First-principles data

YLaGe2 (Amm2, #38) by r2SCAN meta-GGA → reflectivity at 450 nm 47 %, reflectivity at 550 nm 46 %, reflectivity at 633 nm 43 %, reflectivity at 650 nm 43 %
Au2InSb (P-6m2) by r2SCAN meta-GGA → reflectivity at 450 nm 68 %, reflectivity at 550 nm 75 %, reflectivity at 633 nm 72 %, reflectivity at 650 nm 70 %
Ga2Nb5Sb (I4/mcm, #140) by r2SCAN meta-GGA → reflectivity at 450 nm 49 %, reflectivity at 550 nm 50 %, reflectivity at 633 nm 51 %, reflectivity at 650 nm 51 %
AgPd4La2Ge3 (P-4m2, #115) by r2SCAN meta-GGA → reflectivity at 450 nm 42 %, reflectivity at 550 nm 47 %, reflectivity at 633 nm 50 %, reflectivity at 650 nm 51 %
PdAgZn3 (P21/m) by r2SCAN meta-GGA → reflectivity at 450 nm 54 %, reflectivity at 550 nm 77 %, reflectivity at 633 nm 78 %, reflectivity at 650 nm 78 %
MoErB3 (P2_1/m, #11) by r2SCAN meta-GGA → reflectivity at 450 nm 44 %, reflectivity at 550 nm 49 %, reflectivity at 633 nm 48 %, reflectivity at 650 nm 49 %
Ca4Au3Al (Pmm2) by r2SCAN meta-GGA → reflectivity at 450 nm 44 %, reflectivity at 550 nm 55 %, reflectivity at 633 nm 66 %, reflectivity at 650 nm 67 %
La4Te2S3 (Cmce, #64) by r2SCAN+rVV10 → reflectivity at 450 nm 29 %, reflectivity at 550 nm 24 %, reflectivity at 633 nm 19 %, reflectivity at 650 nm 18 %
Pt6AgSn (P4/mmm) by r2SCAN meta-GGA → reflectivity at 450 nm 59 %, reflectivity at 550 nm 64 %, reflectivity at 633 nm 65 %, reflectivity at 650 nm 66 %
Hf3PdCu2Al3 (P-62m) by r2SCAN meta-GGA → reflectivity at 450 nm 50 %, reflectivity at 550 nm 50 %, reflectivity at 633 nm 52 %, reflectivity at 650 nm 52 %
RhRu2Zr4 (R-3m, #166) by r2SCAN meta-GGA → reflectivity at 450 nm 49 %, reflectivity at 550 nm 46 %, reflectivity at 633 nm 53 %, reflectivity at 650 nm 54 %
L21 GaCo2Sc by r2SCAN meta-GGA → reflectivity at 450 nm 47 %, reflectivity at 550 nm 51 %, reflectivity at 633 nm 50 %, reflectivity at 650 nm 49 %
Y3BC3 (Cmcm, #63) by r2SCAN meta-GGA → reflectivity at 450 nm 29 %, reflectivity at 550 nm 30 %, reflectivity at 633 nm 32 %, reflectivity at 650 nm 33 %
AuY6Se3S2 (C2/m, #12) by r2SCAN meta-GGA → reflectivity at 450 nm 28 %, reflectivity at 550 nm 44 %, reflectivity at 633 nm 54 %, reflectivity at 650 nm 54 %
Ru2Eu2O7 (Fd-3m, #227) by r2SCAN meta-GGA → reflectivity at 450 nm 26 %, reflectivity at 550 nm 23 %, reflectivity at 633 nm 25 %, reflectivity at 650 nm 25 %
BiAgSbS4 (Imma, #74) by r2SCAN+rVV10 → reflectivity at 450 nm 39 %, reflectivity at 550 nm 33 %, reflectivity at 633 nm 31 %, reflectivity at 650 nm 31 %
InNb4C2Se (P-6m2, #187) by r2SCAN meta-GGA → reflectivity at 450 nm 48 %, reflectivity at 550 nm 46 %, reflectivity at 633 nm 50 %, reflectivity at 650 nm 52 %
CuPd6Pa (P4/mmm, #123) by r2SCAN meta-GGA → reflectivity at 450 nm 53 %, reflectivity at 550 nm 49 %, reflectivity at 633 nm 52 %, reflectivity at 650 nm 53 %
GaZn7Cu5 (Imm2, #44) by r2SCAN meta-GGA → reflectivity at 450 nm 78 %, reflectivity at 550 nm 81 %, reflectivity at 633 nm 81 %, reflectivity at 650 nm 80 %
Y3MgRhIr2Zn2 (Amm2) by r2SCAN meta-GGA → reflectivity at 450 nm 58 %, reflectivity at 550 nm 55 %, reflectivity at 633 nm 56 %, reflectivity at 650 nm 57 %
In3Sr3Ba (R-3m, #166) by r2SCAN meta-GGA → reflectivity at 450 nm 56 %, reflectivity at 550 nm 40 %, reflectivity at 633 nm 43 %, reflectivity at 650 nm 46 %
ZnPt5Sc4 (P4/mmm, #123) by r2SCAN meta-GGA → reflectivity at 450 nm 29 %, reflectivity at 550 nm 48 %, reflectivity at 633 nm 60 %, reflectivity at 650 nm 62 %
Cu2NiCa2 (Immm, #71) by r2SCAN meta-GGA → reflectivity at 450 nm 52 %, reflectivity at 550 nm 58 %, reflectivity at 633 nm 62 %, reflectivity at 650 nm 63 %
Ca2NiGa2 (C2/m) by r2SCAN meta-GGA → reflectivity at 450 nm 50 %, reflectivity at 550 nm 60 %, reflectivity at 633 nm 62 %, reflectivity at 650 nm 61 %